First-principles data

Q: What does hybrid DFT (HSE06) give for FrScSe2 in P63/mmc?
A: The computed max. energy gap near EF is 2.281 eV and the computed energy separation between the highest filled and lowest empty states is 2.281 eV.

Task: estimate the r2SCAN+U result for Tl2NiPu3O12 (thallium nickel plutonium oxide) in P-1, no. 2.
Answer: principal EFG component Vzz at the Tl site -8.72 ×10²¹ V/m², η of the EFG at Tl 0.46, principal EFG component Vzz at the Ni site -1.49 ×10²¹ V/m², η of the EFG at Ni 0.13, magnitude of the Ni quadrupole coupling constant 5.86 MHz and max. NQR freq. (Ni) 2.94 MHz

Q: What does r2SCAN+rVV10 shifted to the HSE06 gap give for K2GeAs2 in Ibam, no. 72?
A: The refractive index at 589 nm for light polarized along a is 2.80, the refractive index along the b axis at 589 nm is 2.87 and the refractive index along the c axis at 589 nm is 3.27.

Task: estimate the r2SCAN shifted to the HSE06 gap result for AgInF5 (silver indium fluoride) in Immm, no. 71.
Answer: RI (long-wavelength limit) 1.62, ε∞ 2.61, RI at 589 nm 1.70, optical anisotropy Δn in the long-wavelength limit 0.180, 589 nm birefringence 0.235 and direct absorption onset at α = 1 μm⁻¹ 2.90 eV

Task: estimate the B3LYP result for ordered Mg0.0625Zn0.9375BeSe2 in I-4, no. 82.
Answer: computed bandgap 3.74 eV

Task: estimate the DFT (r2SCAN) result for Cr2Zr2Ge2C in C2/m, no. 12.
Answer: E_f -0.49 eV/atom

Q: What does DFT (r2SCAN) give for Sc4Pd2AuGa intermetallic in R-3m, no. 166?
A: The dip position in the reflection spectrum is 420 nm and the reflectance at the dip is 29 %.

Q: What does r2SCAN with HSE06 band edges give for interstitial magnesium (Mg_i) in sodalite-type Mg4P6N12S (remark: further charges may be stable)?
A: The PL band width W(300 K) for hole capture by the +1 state is 0.71 eV.

Task: estimate the DFT (r2SCAN) result for Sc2O5Se in P2_1/c, no. 14.
Answer: electron–LO-phonon coupling constant αe 3.71, binding energy of the electron polaron 299 meV, polaron-renormalized electron effective mass 6.0 m₀, Fröhlich α (holes) 5.71 and average ħω_LO 76 meV

Q: What does DFT (r2SCAN) give for BaB4O7 in Pnma?
A: The single-crystal elastic constant C11 is 348 GPa, the single-crystal elastic constant C12 is 111 GPa, the single-crystal elastic constant C13 is 83.8 GPa, the single-crystal elastic constant C22 is 300 GPa, the single-crystal elastic constant C23 is 89.1 GPa and the single-crystal elastic constant C33 is 352 GPa.

Q: What does HSE06+SOC give for negative charge carriers (e⁻) in CrW3O12 (chromium tungsten oxide) in P1, no. 1?
A: The Seebeck coefficient at 600 K and a carrier concentration of 1e+18 cm⁻³ is -792 uV/K, the Seebeck coefficient at 600 K and a carrier concentration of 1e+19 cm⁻³ is -593 uV/K, the Seebeck coefficient at 600 K and a carrier concentration of 1e+20 cm⁻³ is -395 uV/K and the Seebeck coefficient at 600 K and a carrier concentration of 1e+21 cm⁻³ is -198 uV/K.

Q: What does r2SCAN+rVV10 with HSE06 band edges give for a nitrogen dopant on a selenium site (N_Se) in tungsten sulfide selenide in P-6m2, no. 187 (growth conditions most conducive to defect formation)?
A: The E_form (EF at midgap) is 1.17 eV.

Task: estimate the DFT (r2SCAN) result for the (001) surface of La11V4O26 (lanthanum vanadium oxide) in P-1, no. 2 (terminated by O over La and O and, on the other side, terminated by O over O and LaVO).
Answer: mean E_surf 0.74 J/m² and average tensile surface stress (τ11 + τ22)/2 0.2 N/m

Task: estimate the r2SCAN with HSE06 band edges result for RhGe on GaAs(110) (remark: this method failed a lab check: a barrier's change between two contacts on one III–V crystal; this method failed a lab check: a barrier's change between two nitrides or other such compounds on Si or Ge).
Answer: n-type SBH 0.678 eV and p-type SBH 0.547 eV

Q: What does r2SCAN+rVV10 give for NbNiTe5 (niobium nickel telluride) in Cmcm, no. 63?
A: The ρλ along the worst axis is 115 ×10⁻¹⁶ Ω m².

Q: What does r2SCAN+rVV10 give for Ba2OS in Pnma, no. 62 (remark: elastically unstable)?
A: The mass per unit volume is 4.51 g/cm³.

Q: What does optB88-vdW give for germanium monophosphide in P-3m1, no. 164?
A: The c44 is 33.17 GPa and the Hill-averaged Poisson ratio is 0.174.

Task: estimate the DFT (r2SCAN) result for Hf3Mo2Zn intermetallic in Cmmm, no. 65.
Answer: reflectance at 450 nm 47 %, reflectance at 550 nm 46 %, reflectance at 633 nm 51 % and reflectance at 650 nm 52 %

Task: estimate the r2SCAN+rVV10 result for silicon(IV) selenide in P2_1/c, no. 14.
Answer: shear modulus of elasticity 8 GPa and modulus of elasticity 21 GPa

Task: estimate the DFT-PBEsol result for CaLaPrZn intermetallic in I4/mmm, no. 139 (remark: doubtful).
Answer: cell length c 17.09 angstrom

Task: estimate the DFT (r2SCAN) result for tungsten diarsenide in C2/m, no. 12 (+0.8% (001) biaxial strain).
Answer: largest As–ligand distance in the first coordination shell 2.984 angstrom and strain perpendicular to the (001) plane -0.529 %

Q: What does r2SCAN+rVV10 give for Im-3m Ta(110)/Pm-3m AuZn(110)?
A: The ideal work of separation is 3.88 J/m², the d_min (film–substrate) is 2.69 angstrom and the contact potential across the interface is -0.0306 eV.

Task: estimate the HISS result for MgScCuSn intermetallic in F-43m, no. 216.
Answer: speed of sound (longitudinal, polycrystalline) 4.588 km s⁻¹, speed of sound (shear waves, polycrystal) 2.413 km s⁻¹ and elastic-constant Debye temperature TD 299.4 K

Task: estimate the DFT (r2SCAN) result for ZnSc2S4 (zinc scandium sulfide) in Pnma, no. 62.
Answer: pressure coefficient of the band gap dE_g/dP -18.4 meV/GPa, computed derivative of the band gap with respect to ln V 1.43 eV, computed V(∂Eg^dir/∂V) 1.43 eV and bulk modulus (K) 77.8 GPa

Q: What does DFT (r2SCAN) give for the (100) surface of AlVMoO7 in Pnma (ending in O over MoO2)?
A: The position of filled surface states above the valence band edge is 0.53 eV and the mean in-plane tensile surface stress is 0.2 N/m.

Task: estimate the DFT (r2SCAN) result for FeRu2Ir9 intermetallic in P4/mmm, no. 123.
Answer: Bader volume averaged over Fe sites 9.2 Å3, Bader volume averaged over Ru sites 12.4 Å3 and Bader volume averaged over Ir sites 14.8 Å3

Task: estimate the DFT (r2SCAN) result for potassium pentafluorobismuthate(III) in Pnma, no. 62.
Answer: E_f -2.84 eV/atom

Q: What does r2SCAN+rVV10 give for MgSb2S4 in C2/m, no. 12?
A: The electron occupation of the 5s subshell per antimony atom is 1.9, the normalized first moment of the occupied Sb 5s projected density of states about the VBM is -8.16 eV, the electron occupation of the 5p subshell per antimony atom is 2.4, the electron occupation of the 3p subshell per sulfur atom is 4.8 and the normalized first moment of the occupied S 3p projected density of states about the VBM is -2.62 eV.

Q: What does r2SCAN+D3(BJ) give for Mg2Ca2AsSe2Cl in Imm2, no. 44?
A: The min. optical phonon freq. at Γ (imag. as negative) is 26.34 1/cm, the ε∞ (isotropic average) is 5.689 and the mean long-wavelength refractive index is 2.385.

Q: What does r2SCAN+SOC give for p-type carriers in Ta2Rh2InSb (tantalum rhodium indium antimonide) in I-42d, no. 122 (remark: The undoped crystal's own electrons and holes change the coefficient by 10 μV/K or more up to 10¹⁹ per cm³ at 900 K, and the second set's often at heavier doping and lower temperature too. Those values hang on the gap, and on giving electrons and holes the same relaxation time. HSE06 gives these bands a gap of 1.21 eV)?
A: The Seebeck coefficient at 300 K and a carrier concentration of 1e+18 cm⁻³ is 480 uV/K, the Seebeck coefficient at 300 K and a carrier concentration of 1e+19 cm⁻³ is 288 uV/K, the Seebeck coefficient at 300 K and a carrier concentration of 1e+20 cm⁻³ is 128 uV/K and the Seebeck coefficient at 300 K and a carrier concentration of 1e+21 cm⁻³ is 47 uV/K.

Task: estimate the DFT (r2SCAN) result for Y8BSe3S4 in R-3m, no. 166.
Answer: dip position in the reflection spectrum 400 nm and reflectance at the dip 14 %

Q: What does r2SCAN+rVV10 give for the rock salt-structured NbN(110)/Ag(001) interface?
A: The interface spacing is 2.19 angstrom.